DFT results

* PdPtF6 in R-3: r2SCAN meta-GGA unit cell volume (hexagonal axes) 314.4 Å³, number of atoms in the cell 24
* LiAlCl₄ (lithium aluminum chloride) in I4̄: HSE06 hybrid DFT unit cell volume (12 atoms) 352.0 Å³
* Al1 Cu1 S1 Se1 in Pm: r²SCAN+D4 unit cell volume (Z = 2) 190.6 Å³
* Cd3 Cu1 in Pmm2: PET-OMAD-S (machine-learned potential) unit cell volume 71.01 Å³, number of atoms in the cell 4
* Cd3HgTe4 in Pm: MACE-MPA-0 (machine-learned potential) unit cell volume 295.0 Å³, number of atoms in the cell 8, volume per atom 36.87 Å³
* Cu1 Ga1 Ir1 Zn1 in I4̄m2: r²SCAN+SOC unit cell volume 106.3 Å³, number of atoms in the cell 8
* SrAg2GeS3Se in P21: PET-OMat-S (machine-learned potential) unit cell volume (Z = 2) 387.1 Å³
* Hf3Zn2 in I4/mmm: r2SCAN meta-GGA unit cell volume (Z = 2) 187.8 Å³, volume per atom 18.78 Å³
* ScBiS3 in R3c: BLYP unit cell volume (hexagonal axes, 30 atoms) 768.2 Å³
* hexagonal close-packed lanthanum: PET-MAD-S 1.6 (machine-learned potential) unit cell volume 73.47 Å³, number of atoms in the cell 2, volume per atom 36.74 Å³
* K2Nb5O9 in P4/mmm: r2SCAN meta-GGA unit cell volume (Z = 1) 206.7 Å³
* Al1 Pt2 Sb3 Ta18 in P3̄: r²SCAN+rVV10 unit cell volume (24 atoms) 424.3 Å³, volume per atom 17.68 Å³
* Cl4 Li1 Mo1 in P2/c: r²SCAN+rVV10 unit cell volume 263.2 Å³, number of formula units Z 2, volume per atom 21.93 Å³
* K1 Mg1 P1 in P6₃/mmc: r²SCAN+rVV10 unit cell volume 162.2 Å³, number of formula units Z 2
* As1 K2 Tl1 in P2₁/m: r²SCAN+rVV10 unit cell volume (8 atoms) 277.0 Å³
* SiAs2O7 in P21/c: DFT (PBE) unit cell volume (Z = 2) 221.4 Å³, volume per atom 11.07 Å³
* Al2 As4 Ga3 Sb1 in C2: MACE-MPA-0+D3(BJ) (machine-learned potential) unit cell volume 477.6 Å³, number of atoms in the cell 20
* LiAuS in Fddd: PBE+D3(BJ) unit cell volume (48 atoms) 867.0 Å³
* Ba1 Bi1 Nb1 O6 Sr1 in I4̄: DFT (PBEsol) unit cell volume (20 atoms) 300.3 Å³
* cubic potassium hexabromostannate in Fm3̄m: DFT-LDA unit cell volume (Z = 4) 1076 Å³
* beta-brass (CuZn) in Pm3̄m: DFT (PBEsol) unit cell volume (2 atoms) 24.60 Å³
* In6GaAs2Sb5 in R3m: DFT (PBEsol) unit cell volume (hexagonal axes, 42 atoms) 1340 Å³
* B4 Co1 Fe4 Ni1 in C2/m: r2SCAN meta-GGA unit cell volume (Z = 2) 177.2 Å³
* MgIr2In4 in R-3m: r2SCAN meta-GGA unit cell volume (hexagonal axes) 474.4 Å³, number of formula units Z 3
* S5 Sc5 Se1 in C2/m: r2SCAN meta-GGA unit cell volume (22 atoms) 429.4 Å³
* K3 Pr2 Se6 Tb1 in C2/m: r²SCAN+rVV10 unit cell volume 725.0 Å³, number of atoms in the cell 24
* Ag1 Ba2 Li1 P2 in P6̄m2: SevenNet-0 (machine-learned potential) unit cell volume 157.3 Å³, number of atoms in the cell 6
* C1 N1 Ta1 Ti1 in R3m: DFT-LDA unit cell volume (hexagonal axes) 120.7 Å³, number of atoms in the cell 12
* Co1 Ni1 in P6̄m2: BEEF-vdW unit cell volume 22.07 Å³, number of atoms in the cell 2
* Si2Te in Pmmn: r²SCAN+rVV10 unit cell volume (Z = 2) 150.8 Å³
* C2 O6 Sr1 Tl1 in C2/c: r2SCAN meta-GGA unit cell volume (40 atoms) 554.4 Å³
* Ca1 Cd1 Fe2 Ge4 O12 in C2: PET-OMat-S (machine-learned potential) unit cell volume 507.6 Å³, number of formula units Z 2